First-principles data

Formula & Space group & System & Method & Remark & Highest-frequency Γ mode without LO–TO splitting [cm^-1] \\
\hline
Sr$_{2}$PtH$_{4}$ & I4/mmm, No. 139 & +2% biaxial (001) strain at constant perpendicular cell length & PBEsol & without LO-TO splitting & 1994 \\
Ni$_{2}$CuAl$_{4}$ & Amm2, No. 38 & - & PBEsol & without LO-TO splitting & 349 \\
In$_{3}$Al$_{4}$P$_{4}$As$_{3}$ & R3m, No. 160 & pressure: 2 GPa & PET-OMat-S (machine-learned potential) & without LO-TO splitting & 447 \\
Ga$_{2}$Al$_{4}$N$_{5}$P & P3m1, No. 156 & under biaxial strain of +1.5% in the (11-20) plane & PET-OMat-S (machine-learned potential) & without LO-TO splitting & 772 \\
CsCl-type LuHg & Pm-3m, No. 221 & - & PBEsol & without LO-TO splitting & 87 \\
B2 CoGa & - & - & LDA & without LO-TO splitting & 249 \\
Ta$_{5}$Ru & Cmmm, No. 65 & - & PBEsol & without LO-TO splitting & 201 \\
Ir$_{3}$Ni$_{3}$Cd$_{2}$ & Pmmm, No. 47 & - & PBEsol & without LO-TO splitting & 235 \\
SrMnTeO6 & P312 & - & r2SCAN+U & without LO-TO splitting & 699 \\
MgCdS2 & Pmmn & - & r2SCAN & without LO-TO splitting & 291 \\
SrNiTeO$_{6}$ & P312, No. 149 & - & r2SCAN+U & without LO-TO splitting & 704 \\
PdAuNiSn2 & P3m1 & +0.5% biaxial strain in the (10-10) plane & PBEsol & without LO-TO splitting & 213 \\